r2SCAN gives AlLaO₆Y₂ (R3, No. 146) a unit cell volume (hexagonal axes) of 406.3 Å³ and a number of atoms in the cell of 30.
MACE-MPA-0 (machine-learned potential) gives BaNi3Zn2 (P6/mmm) a volume of the conventional unit cell (6 atoms) of 101.4 Å³ and a volume per atom of 16.90 Å³.
r2SCAN+rVV10 predicts that IrZr₂ (I4/mcm, No. 140) has a conventional cell volume of 241.8 Å³, a number of atoms in the cell of 12 and a volume per atom of 20.15 Å³.
r2SCAN gives AgBaCdPd (R3m, No. 160) a cell volume V (hexagonal axes, 12 atoms) of 323.4 Å³.
HSE06 gives HfPdPtAl (F-43m) a unit-cell volume of 262.3 Å³ and a number of atoms in the cell of 16.
PBEsol predicts that ilmenite-type silver metaantimonate has a cell volume (hexagonal axes, Z = 6) of 409.4 Å³.
r2SCAN gives ScNi₂B₂C (scandium nickel borocarbide) (I4/mmm, No. 139) a unit cell volume (Z = 2) of 120.0 Å³.
PBEsol predicts that AlGa₅In₂N₈ (Cm, No. 8) has a volume of the conventional unit cell of 390.1 Å³, a number of formula units Z of 2 and a volume per atom of 12.19 Å³.
r2SCAN+rVV10 predicts that RuTeS (Pnma) has a volume of the unit cell of 241.2 Å³, a number of atoms in the cell of 12 and a volume per atom of 20.10 Å³.
LDA predicts that Hg₂SSe₃Zn₂ (Pm, No. 6) has a cell volume V of 188.1 Å³, a number of formula units Z of 1 and a volume per atom of 23.51 Å³.
SevenNet-l3i5 (machine-learned potential) predicts that Au₂BiSn (P3m1, No. 156) has a conventional cell volume of 403.8 Å³ and a number of atoms in the cell of 16.
r2SCAN+U+rVV10 gives Cu3MgV4O14 (P1) a cell volume (22 atoms) of 288.4 Å³ and a volume per atom of 13.11 Å³.
PBEsol predicts that GaInN₂ (P3m1, No. 156) has a unit cell volume of 53.59 Å³ and a number of formula units Z of 1.
PBEsol predicts that TiSe₂ (titanium(IV) selenide) (Pbcn, No. 60) has a volume of the unit cell of 251.6 Å³ and a number of formula units Z of 4.
HSE06 predicts that BeSb₂Si (Amm2, No. 38) (remark: doubtful: the cell isn't fully relaxed) has a unit-cell volume (32 atoms) of 778.8 Å³ and a volume per atom of 24.34 Å³.
LAK predicts that NbTaW₄ (Cmmm, No. 65) has a unit-cell volume of 204.1 Å³, a number of formula units Z of 2 and a volume per atom of 17.01 Å³.
r2SCAN+rVV10 gives Pd3Pb2Te2 (Pmmn) a unit cell volume (14 atoms) of 330.7 Å³.
PET-OMat-S (machine-learned potential) gives TiMo2Si3C6 (P3m1) a unit cell volume (12 atoms) of 140.0 Å³ and a volume per atom of 11.66 Å³.
HSE06 gives AgAu₂Mg₂Ti₂Zn (P4̄m2, No. 115) a volume of the conventional unit cell (8 atoms) of 135.0 Å³ and a volume per atom of 16.88 Å³.
HSE06 predicts that Na2RbAsF6 (Fm-3m) has a unit-cell volume (40 atoms) of 790.0 Å³ and a volume per atom of 19.75 Å³.
WC gives AuBa₅Zn₄ (P4/mmm, No. 123) a volume of the unit cell (Z = 1) of 297.8 Å³ and a volume per atom of 29.78 Å³.
r2SCAN+D4 predicts that HN₂O₂PRa₂ (Pnma, No. 62) has a unit-cell volume (Z = 4) of 493.1 Å³ and a volume per atom of 15.41 Å³.
AM05 predicts that AgCsHgSe₂ (I4̄m2, No. 119) has a unit-cell volume (10 atoms) of 283.3 Å³.
r2SCAN gives CdBe4SSe4 (I-4m2) a cell volume V of 371.4 Å³ and a number of atoms in the cell of 20.
PBEsol gives BaPRu (P4/nmm, No. 129) a unit cell volume of 157.1 Å³, a number of formula units Z of 2 and a volume per atom of 26.19 Å³.
r2SCAN+U gives InO₉W₃ (P6mm, No. 183) a unit cell volume of 180.8 Å³, a number of atoms in the cell of 13 and a volume per atom of 13.91 Å³.
r2SCAN gives Ba₄Cu₂O₉Sc₂ (Fmmm, No. 69) a cell volume (68 atoms) of 1088 Å³.
r2SCAN gives CeO₄Ti (P2₁/c, No. 14) a unit cell volume of 289.0 Å³, a number of atoms in the cell of 24 and a volume per atom of 12.04 Å³.
r2SCAN predicts that CoGa₅Ho (P4/mmm, No. 123) has a unit cell volume of 117.2 Å³, a number of atoms in the cell of 7 and a volume per atom of 16.74 Å³.
PBEsol predicts that KPb₂Rb₃Sr₂ (Pm, No. 6) has a volume of the conventional unit cell of 409.3 Å³ and a number of formula units Z of 1.
PBEsol predicts that Sr2RhO4 (I4/mmm) has a conventional cell volume (Z = 2) of 188.1 Å³ and a volume per atom of 13.44 Å³.
r2SCAN gives Y2B (R-3m) a cell volume V (hexagonal axes) of 240.2 Å³ and a number of atoms in the cell of 9.